Computed values

With r2SCAN+rVV10, we obtain for Ba4N2Cl (space group R-3m) an E_hull of 1 meV per atom, a cohesive energy of 4.05 eV atom⁻¹, a total density of states (TDOS) at E_F of 0.30 per eV per atom, an unenhanced Sommerfeld coefficient γ of 5.04 mJ/(mol K²) and a mass density of 4.77 g/cm³. With r2SCAN, we obtain for NbVMn (space group Amm2) an E_hull of 82 meV per atom, a cohesive energy of 4.84 eV atom⁻¹, a total density of states (TDOS) at E_F of 0.79 per eV per atom, an unenhanced Sommerfeld coefficient γ of 5.61 mJ/(mol K²) and a mass density of 7.54 g/cm³. With r2SCAN, we obtain for EuCuP2O7 (space group P-1) an E_hull of 0.0 meV per atom, a cohesive energy of 5.43 eV atom⁻¹, a total density of states (TDOS) at E_F of 0.64 per eV per atom, an unenhanced Sommerfeld coefficient γ of 16.5 mJ/(mol K²) and a mass density of 5.04 g/cm³. Calculations on La4GeSe3 (space group I4/mmm) with r2SCAN+rVV10 yield an E_hull of 0.0 meV per atom, a cohesive energy of 5.66 eV atom⁻¹, a total density of states (TDOS) at E_F of 0.39 per eV per atom, an unenhanced Sommerfeld coefficient γ of 7.36 mJ/(mol K²) and a mass density of 6.24 g/cm³. With r2SCAN, we obtain for IrGe2 (space group Cmce) an E_hull of 42 meV per atom, a cohesive energy of 5.19 eV atom⁻¹, a total density of states (TDOS) at E_F of 0.34 per eV per atom, an unenhanced Sommerfeld coefficient γ of 2.37 mJ/(mol K²), a mass density of 11.37 g/cm³ and a heat of formation with spin-orbit effects included of -0.211 eV atom⁻¹. Calculations on NbV4In (space group F-43m) with r2SCAN yield an E_hull of 126 meV per atom, a cohesive energy of 4.56 eV atom⁻¹, a total density of states (TDOS) at E_F of 1.15 per eV per atom, an unenhanced Sommerfeld coefficient γ of 16.26 mJ/(mol K²) and a mass density of 7.41 g/cm³. With r2SCAN, we obtain for CrRh4 (space group I4/mmm) an E_hull of 45 meV per atom, a cohesive energy of 5.13 eV atom⁻¹, a total density of states (TDOS) at E_F of 1.01 per eV per atom, an unenhanced Sommerfeld coefficient γ of 11.95 mJ/(mol K²) and a mass density of 11.32 g/cm³. With r2SCAN, we obtain for Rb9Au3O2 (space group P-3m1) an E_hull of 25 meV per atom, a cohesive energy of 2.20 eV atom⁻¹, a total density of states (TDOS) at E_F of 0.38 per eV per atom, an unenhanced Sommerfeld coefficient γ of 12.5 mJ/(mol K²), a mass density of 4.46 g/cm³ and a heat of formation with spin-orbit effects included of -0.560 eV atom⁻¹. With r2SCAN, we obtain for Ca2Pt3Ga4Sn (space group P-4m2) an E_hull of 56 meV per atom, a cohesive energy of 4.38 eV atom⁻¹, a total density of states (TDOS) at E_F of 0.42 per eV per atom, an unenhanced Sommerfeld coefficient γ of 9.9 mJ/(mol K²), a mass density of 9.00 g/cm³ and a heat of formation with spin-orbit effects included of -0.779 eV atom⁻¹. With r2SCAN, we obtain for LaAu4In5 (space group C2/m) an E_hull of 75 meV per atom, a cohesive energy of 3.40 eV atom⁻¹, a total density of states (TDOS) at E_F of 0.44 per eV per atom, an unenhanced Sommerfeld coefficient γ of 10.4 mJ/(mol K²), a mass density of 10.06 g/cm³ and a heat of formation with spin-orbit effects included of -0.446 eV atom⁻¹. Calculations on Tb2Pt7In16 (space group Cmmm) with r2SCAN (remark: 4f levels left out) yield an E_hull of 12 meV per atom, a total density of states (TDOS) at E_F of 0.40 per eV per atom, an unenhanced Sommerfeld coefficient γ of 23.8 mJ/(mol K²), a mass density of 10.76 g/cm³ and a heat of formation with spin-orbit effects included of -0.643 eV atom⁻¹. Calculations on Zr6ZnIn5 (space group Cmmm) with r2SCAN yield an E_hull of 18 meV per atom, a cohesive energy of 4.37 eV atom⁻¹, a total density of states (TDOS) at E_F of 0.66 per eV per atom, an unenhanced Sommerfeld coefficient γ of 18.6 mJ/(mol K²) and a mass density of 7.69 g/cm³. With r2SCAN, we obtain for Mg2AgGa2Al2 (space group C2/m) an E_hull of 118 meV per atom, a cohesive energy of 2.75 eV atom⁻¹, a total density of states (TDOS) at E_F of 0.30 per eV per atom, an unenhanced Sommerfeld coefficient γ of 4.97 mJ/(mol K²) and a mass density of 4.32 g/cm³. Calculations on Hf2Zr3Rh3 (space group Immm) with r2SCAN yield an E_hull of 100 meV per atom, a cohesive energy of 6.37 eV atom⁻¹, a total density of states (TDOS) at E_F of 0.90 per eV per atom, an unenhanced Sommerfeld coefficient γ of 16.88 mJ/(mol K²), a mass density of 10.46 g/cm³ and a heat of formation with spin-orbit effects included of -0.603 eV atom⁻¹. Calculations on Mo3Ni3C (space group Fd-3m) with r2SCAN yield an E_hull of 45 meV per atom, a cohesive energy of 5.54 eV atom⁻¹, a total density of states (TDOS) at E_F of 1.10 per eV per atom, an unenhanced Sommerfeld coefficient γ of 18.20 mJ/(mol K²) and a mass density of 9.53 g/cm³. Calculations on SrMg4AgIn2 (space group R-3m) with r2SCAN yield an E_hull of 106 meV per atom, a cohesive energy of 2.24 eV atom⁻¹, a total density of states (TDOS) at E_F of 0.27 per eV per atom, an unenhanced Sommerfeld coefficient γ of 5.04 mJ/(mol K²) and a mass density of 4.39 g/cm³. Calculations on Cu4Ag2Au5 (space group C2/m) with r2SCAN yield an E_hull of 54 meV per atom, a cohesive energy of 3.50 eV atom⁻¹, a total density of states (TDOS) at E_F of 0.26 per eV per atom, an unenhanced Sommerfeld coefficient γ of 6.7 mJ/(mol K²), a mass density of 14.28 g/cm³ and a heat of formation with spin-orbit effects included of -0.015 eV atom⁻¹. With r2SCAN, we obtain for Sc11Ir4Al9 (space group Cmmm) an E_hull of 53 meV per atom, a cohesive energy of 5.11 eV atom⁻¹, a total density of states (TDOS) at E_F of 0.44 per eV per atom, an unenhanced Sommerfeld coefficient γ of 25.0 mJ/(mol K²), a mass density of 5.56 g/cm³ and a heat of formation with spin-orbit effects included of -0.724 eV atom⁻¹. With r2SCAN, we obtain for MgHf2Ga9 (space group P4/mmm) an E_hull of 73 meV per atom, a cohesive energy of 3.57 eV atom⁻¹, a total density of states (TDOS) at E_F of 0.39 per eV per atom, an unenhanced Sommerfeld coefficient γ of 10.9 mJ/(mol K²), a mass density of 8.20 g/cm³ and a heat of formation with spin-orbit effects included of -0.240 eV atom⁻¹. With r2SCAN, we obtain for LaPdAgAl2 (space group P4/nmm) an E_hull of 56 meV per atom, a cohesive energy of 4.23 eV atom⁻¹, a total density of states (TDOS) at E_F of 0.64 per eV per atom, an unenhanced Sommerfeld coefficient γ of 7.55 mJ/(mol K²) and a mass density of 6.56 g/cm³. Calculations on BaRu2Ga9 (space group P6/mmm) with r2SCAN yield an E_hull of 65 meV per atom, a cohesive energy of 3.74 eV atom⁻¹, a total density of states (TDOS) at E_F of 0.34 per eV per atom, an unenhanced Sommerfeld coefficient γ of 9.6 mJ/(mol K²) and a mass density of 7.06 g/cm³. Calculations on Ba5Al5P (space group P-6m2) with r2SCAN yield an E_hull of 40 meV per atom, a cohesive energy of 3.34 eV atom⁻¹, a total density of states (TDOS) at E_F of 0.20 per eV per atom, an unenhanced Sommerfeld coefficient γ of 5.3 mJ/(mol K²) and a mass density of 4.20 g/cm³. With r2SCAN, we obtain for SrLa2Sn2 (space group P4/mbm) an E_hull of 105 meV per atom, a cohesive energy of 4.01 eV atom⁻¹, a total density of states (TDOS) at E_F of 0.37 per eV per atom, an unenhanced Sommerfeld coefficient γ of 4.35 mJ/(mol K²), a mass density of 5.79 g/cm³ and a heat of formation with spin-orbit effects included of -0.777 eV atom⁻¹. With r2SCAN, we obtain for MgV6O15 (space group Cm) an E_hull of 50 meV per atom, a cohesive energy of 5.85 eV atom⁻¹, a total density of states (TDOS) at E_F of 0.11 per eV per atom, an unenhanced Sommerfeld coefficient γ of 5.7 mJ/(mol K²) and a mass density of 3.68 g/cm³. Calculations on Ba3InAlGe2 (space group Imm2) with r2SCAN yield an E_hull of 17 meV per atom, a cohesive energy of 3.46 eV atom⁻¹, a total density of states (TDOS) at E_F of 0.38 per eV per atom, an unenhanced Sommerfeld coefficient γ of 6.30 mJ/(mol K²) and a mass density of 4.97 g/cm³. Calculations on PrCo8P5 (space group Pmmn) with r2SCAN yield an E_hull of 15 meV per atom, a total density of states (TDOS) at E_F of 0.42 per eV per atom, an unenhanced Sommerfeld coefficient γ of 14.0 mJ/(mol K²), a mass density of 7.48 g/cm³ and a total magnetization excluding 4f moments of 0.00 μB per formula unit. With r2SCAN+rVV10, we obtain for SrCu2Bi2 (space group P2_1/m) an E_hull of 107 meV per atom, a cohesive energy of 3.39 eV atom⁻¹, a total density of states (TDOS) at E_F of 0.30 per eV per atom, an unenhanced Sommerfeld coefficient γ of 3.60 mJ/(mol K²), a mass density of 8.75 g/cm³ and a heat of formation with spin-orbit effects included of -0.303 eV atom⁻¹. Calculations on ZrFeB4 (space group Pbam) with r2SCAN yield an E_hull of 0.0 meV per atom, a cohesive energy of 6.49 eV atom⁻¹, a total density of states (TDOS) at E_F of 0.24 per eV per atom, an unenhanced Sommerfeld coefficient γ of 3.42 mJ/(mol K²) and a mass density of 5.98 g/cm³. Calculations on Ca3Au8Ge3 (space group C2/m) with r2SCAN yield an E_hull of 36 meV per atom, a cohesive energy of 3.75 eV atom⁻¹, a total density of states (TDOS) at E_F of 0.36 per eV per atom, an unenhanced Sommerfeld coefficient γ of 12.0 mJ/(mol K²), a mass density of 11.2 g/cm³ and a heat of formation with spin-orbit effects included of -0.521 eV atom⁻¹. Calculations on TiTaCo2Ir2Zn2 (space group P-4m2) with r2SCAN yield an E_hull of 2 meV per atom, a cohesive energy of 5.42 eV atom⁻¹, a total density of states (TDOS) at E_F of 0.28 per eV per atom, an unenhanced Sommerfeld coefficient γ of 5.28 mJ/(mol K²), a mass density of 13.05 g/cm³ and a heat of formation with spin-orbit effects included of -0.503 eV atom⁻¹. Calculations on Mg7Bi3N2 (space group Cmmm) with r2SCAN+rVV10 yield an E_hull of 82 meV per atom, a cohesive energy of 3.01 eV atom⁻¹, a total density of states (TDOS) at E_F of 0.31 per eV per atom, an unenhanced Sommerfeld coefficient γ of 8.6 mJ/(mol K²), a mass density of 5.89 g/cm³ and a heat of formation with spin-orbit effects included of -0.513 eV atom⁻¹. Calculations on T2-W5SiB2 with r2SCAN yield an E_hull of 0.0 meV per atom, a cohesive energy of 7.38 eV atom⁻¹, a total density of states (TDOS) at E_F of 0.48 per eV per atom, an unenhanced Sommerfeld coefficient γ of 8.96 mJ/(mol K²), a mass density of 15.96 g/cm³ and a heat of formation with spin-orbit effects included of -0.254 eV atom⁻¹.